Simulation summary

Formula  Symmetry  Case  Functional  Remark  Result
nickel pyrovanadate  P2₁/c  -  r2SCAN  -  maximum on-site magnetic moment 1.61 Bohr magnetons; μ0M 0.00 T; FM stabilisation energy against the most favourable competing order -6 meV per magnetic atom
Ag₂CdGeTe₂Se₂ (100)  C2  terminated by a half layer of Ag, with Te beneath  r²SCAN+rVV10  -  perpendicular relaxation of the outermost silver atoms away from the slab's central plane -1.25 Å
Pd₃RhTe₂ (palladium rhodium telluride)  Ibam  -  r2SCAN  -  ρλ product along the least favorable axis 19.4 ×10⁻¹⁶ Ω m²
LiCa3RuO6  R-3c  -  r2SCAN  -  298 K rms displacement ⟨u_c²⟩^(1/2) of oxygen atoms 0.088 Å; rms displacement of O perpendicular to c at 298 K 0.091 Å
BaAgGa₂Ge (barium silver gallium germanide)  Imm2  -  r2SCAN  -  shortest Ga–Ge bond length 2.61 Å; shortest Ag–Ga bond length 2.66 Å; shortest Ba–Ge bond length 3.46 Å
monolayer antimonene on a Cu(100) electrode  -  -  r²SCAN+rVV10 with HSE06 band edges  this method failed a lab check: a barrier's change between two contacts, against spectra  electron injection barrier 0.759 eV; hole injection barrier 0.71 eV
Sb₄Te₃  R-3m  -  r²SCAN+rVV10  -  Te 5p PDOS per atom integrated over occupied states 4.2; occupied Te 5p band centre relative to EF -3.33 eV
MnInF5  Immm  -  r²SCAN+U  -  calculated min. direct gap 2.97 eV
C11H11Fe2NO7S2  P-1  -  r²SCAN+rVV10  -  energy above the convex hull 298 meV per atom; atomisation energy per atom 4.86 eV per atom; calculated density 1.91 g/cc
Ba₁₂Cl₅F₁₉  P-62m  -  r2SCAN  -  slope of Eg versus pressure -1.6 meV/GPa; calculated bandgap volume deformation potential αV 0.09 eV; calculated volume deformation potential of the minimum direct band gap 0.09 eV; bulk modulus 55.6 GPa
CsLiAu₂F₈ (cesium lithium gold fluoride)  Imm2  -  HSE06  -  formation energy -1.7 eV per atom
NaAgSnBr₆ (sodium silver tin bromide)  P312  -  r²SCAN with spin–orbit coupling  -  spin-splitting energy ΔE (VB) 17 meV; spin-splitting coefficient αVB 0.21 eV Å; spin-orbit-induced spin splitting in the conduction band 0.00 meV